Computed values

* Cr4Re [I4/m]: DFT (r2SCAN) net spin moment 0.00 μ_B/atom
* BiHfNi [F-43m], +3% biaxial strain in the (110) plane: SevenNet-0 (machine-learned potential) ΔE vs. the undeformed cell 10.32 meV per atom, ⟨σ∥⟩ (tension positive) 2.701 GPa
* Ca2HfO6Sn [P21/c]: hybrid DFT (HSE06) calculated band gap Eg 6.12 eV
* K6Si2O7 [P21/c]: G₀W₀@r²SCAN quasi-particle gap from single-shot GW 6.83 eV
* Al4W [Cm]: PET-OMat (a learned potential that was trained on PBE), at its own relaxed structure and not DFT's volume per atom 16.1 Å³ per atom
* Sr2CaO2I2 [C2/m]: DFT-PBEsol ρ 4.560 g/cc, avg. NN distance rNN 2.530 Å, cell parameter a 12.99 Å, unit-cell edge length b 4.111 Å, length of lattice vector c 8.172 Å, cell angle beta (conventional cell) 123.2 deg
* BaMg2MnSe4 [Cmcm]: r²SCAN+rVV10 shifted to the HSE06 gap refractive index n (λ → ∞) 2.41, optical dielectric constant 5.81, optical constant n at 589 nm 2.56, optical anisotropy Δn in the long-wavelength limit 0.026, optical anisotropy Δn (589 nm) 0.035, threshold energy for direct absorption of 1 per micrometer 3.06 eV
* InP, (N_P + V_In) complex: hybrid DFT (HSE06) (remark: N_P–v_In(+1) can rearrange into a lower defect; the host may rearrange around N_P–v_In(+1); N_P–v_In can rearrange into a lower defect) (+/2-) transition level above the valence band 0.76 eV, (+/2-) transition level below the conduction band 0.59 eV
* C12H12CuN4O4 [C2/c]: r²SCAN+rVV10 modulus of elasticity in shear 7.3 GPa, elastic modulus (E) 19.3 GPa, Poisson's ratio (μ) 0.31, ρ 1.83 g/cc, hydrostatic bulk modulus 16.1 GPa, universal anisotropic index 3.7
* KNpRhS3 [Cmcm]: hybrid DFT (HSE06) calculated band gap Eg 0.94 eV
* GaI4KTl2 [P2/m]: r²SCAN+rVV10 electron effective mass 0.33 m_0
* B3Ca4GdO10 [Cm]: hybrid DFT (HSE06) calculated direct band gap 6.18 eV
* amorphous Hf56Si26La18 oxide: r²SCAN+rVV10 (remark: a learned potential made the glass; this method failed its lab check; its conductivities tend to be low) Allen-Feldman thermal conductivity at 300 K 0.670 W/(m·K), α(300 K) 0.296 mm²/s
* TaSi2 on GaSb(001): DFT (r2SCAN) interfacial energy 1.56 J m⁻²
* ordered In0.5Ga0.5Sn [P4/mmm]: DFT (r2SCAN) elastic stiffness constant C11 55.4 GPa, elastic stiffness constant C12 45.4 GPa, elastic stiffness constant C13 42.9 GPa, elastic stiffness constant C33 55.8 GPa, elastic stiffness constant C44 13.8 GPa, elastic stiffness constant C66 4.8 GPa
* CdCl2OPb(010) slab [P21/c], 12.1 Å film: DFT (LDA) (remark: doubtful: it includes the strain energy of another functional's geometry) specific surface energy 0.27 J m⁻²
* Co2Rh3V3 [Immm]: PBEsol+DMFT maximum dynamically screened moment of a d shell in the paramagnetic state 0.654 Bohr magnetons, largest unscreened (instantaneous) d-shell local moment 1.944 Bohr magnetons, ratio of the quasiparticle effective mass to the band mass 1.485
* rocksalt BaTe(100) slab, BaTe termination above BaTe, from the bulk band edges: hybrid DFT (HSE06) surface ionisation energy 4.78 eV [measured: BaTe (cubic, Fm-3m): surface ionisation energy 4.8 eV (298 K, photoelectric threshold)]
* Ti12Al4C9 [C2/m]: DFT (r2SCAN) net spin moment 0.00 μ_B/atom
* Zr5Si3Bi [P63/mcm]: DFT (r2SCAN) absorption cross section per unit volume of a small sphere in water from 400 to 700 nm 12 μm²/μm³, absorption cross section per unit volume of a small sphere in water from 700 to 1350 nm 4.3 μm²/μm³
* La2GeO2S3 [Pnma]: DFT (r2SCAN) volume per atom 19.8 Å³ per atom
* CHf2In MAX phase: r²SCAN + spin-orbit coupling (remark: The undoped crystal's own electrons and holes change the coefficient by 10 μV/K or more up to 10²¹ per cm³ at 300 K, up to 10²¹ at 600 K and up to 10²¹ at 900 K, and the second set's often at heavier doping and lower temperature too. Those values hang on the overlap, and on giving electrons and holes the same relaxation time. r2SCAN can close a real gap) Seebeck tensor component Saa at 300 K without doping 3 μV/K, Seebeck tensor component Saa at 900 K without doping 11 μV/K, thermoelectric power of the undoped crystal parallel to the c axis at 300 K -23 μV/K, thermoelectric power of the undoped crystal parallel to the c axis at 600 K -32 μV/K, thermoelectric power of the undoped crystal parallel to the c axis at 900 K -37 μV/K
* Ca2CrN2 [C2/m]: DFT (r2SCAN) Ca 3d partial density of states at the Fermi level per eV per Ca atom 0.11, Cr 3d partial density of states at the Fermi level per eV per Cr atom 0.40, N 2p partial density of states at the Fermi level per eV per N atom 0.070
* AgAuCuZn3 [P21/m]: DFT (r2SCAN) total DOS at the Fermi energy calculated with SOC 0.27 per eV per atom
* AsBiS3 [Pmn21]: r²SCAN+D3(BJ) E_form -0.31 eV per atom
* O8Sr2Te3 [C2/c]: hybrid DFT (HSE06) calculated band gap Eg 5.03 eV
* P3PtSr2 [Fmmm]: DFT (r2SCAN) Sr 4d partial density of states at the Fermi level per eV per Sr atom 0.21, Pt 5d partial density of states at the Fermi level per eV per Pt atom 0.25, P 3p partial density of states at the Fermi level per eV per P atom 0.38
* PtTi8 [I4/mmm]: DFT-PBEsol (remark: without LO-TO splitting) top zone-centre optical mode 274 1/cm
* Br12Ca5Sn [C2/m]: hybrid DFT (HSE06) calculated band gap Eg 4.15 eV
* B3BeO6Tl [Pna21]: DFT (r2SCAN) avg. Bader charge (Tl) 0.81 e, avg. Bader charge (Be) 1.76 e, avg. Bader charge (B) 2.43 e, avg. Bader charge (O) -1.64 e
* HoPd2Si2 [I4/mmm]: DFT (r2SCAN) bulk modulus K 144 GPa
* clinopyroxene GeMgO3 [C2/c], Ca_Mg (site 2 of 2), 1 in 8: DFT (r2SCAN) cell parameter a 9.743 Å, unit-cell edge length b 8.973 Å, length of lattice vector c 5.223 Å, mean distance between the dopant and its 6 nearest neighbours 2.300 Å, change in average atomic volume 3.099 %